Simulation summary

Calculations on LuTaS4 [P2/m] with rVV10 (remark: without LO-TO splitting) yield a top zone-centre optical mode of 340 cm-1.

Calculations on Cu3K2RbP2 [R-3m] with DFT-PBEsol (remark: without LO-TO splitting) yield a top zone-centre optical mode of 374 cm-1.